PtCu4Zn3 (Pmma) was studied in r2SCAN, where its absorptive part of the interband relative permittivity at 3 eV equals 7.8 and its absorptive part of the interband relative permittivity at 5 eV equals 7.2.
Within r2SCAN, Ti2MoGa (P4/mmm, No. 123) is found to have an absorptive part of the interband relative permittivity at 0.5 eV of 55, an absorptive part of the interband relative permittivity at 0.75 eV of 29, an absorptive part of the interband relative permittivity at 1 eV of 23, an absorptive part of the interband relative permittivity at 1.25 eV of 22, an absorptive part of the interband relative permittivity at 1.5 eV of 26 and an absorptive part of the interband relative permittivity at 2 eV of 26.
MgRh2Sn4 (R-3m) was studied in r2SCAN, where its absorptive part of the interband relative permittivity at 3 eV equals 11 and its absorptive part of the interband relative permittivity at 5 eV equals 8.1.
Ca2LaInTe4 (P2/m) was studied in r2SCAN+rVV10, where its absorptive part of the interband relative permittivity at 3 eV equals 8.5 and its absorptive part of the interband relative permittivity at 5 eV equals 11.
Within r2SCAN, Ti2Ni2Pt2ZnAl (P-4m2, No. 115) is found to have an absorptive part of the interband relative permittivity at 3 eV of 19 and an absorptive part of the interband relative permittivity at 5 eV of 7.4.
Within r2SCAN, MgAgZn (P-6m2, No. 187) is found to have an absorptive part of the interband relative permittivity at 0.5 eV of 55, an absorptive part of the interband relative permittivity at 0.75 eV of 55, an absorptive part of the interband relative permittivity at 1 eV of 45, an absorptive part of the interband relative permittivity at 1.25 eV of 35, an absorptive part of the interband relative permittivity at 1.5 eV of 25 and an absorptive part of the interband relative permittivity at 2 eV of 12.
Within r2SCAN, Y2PtGe3 (Fmmm) is found to have an absorptive part of the interband relative permittivity at 3 eV of 14 and an absorptive part of the interband relative permittivity at 5 eV of 8.0.
NiAu2Zn (Fm-3m, No. 225) was studied in r2SCAN, where its absorptive part of the interband relative permittivity at 3 eV equals 9.7 and its absorptive part of the interband relative permittivity at 5 eV equals 7.3.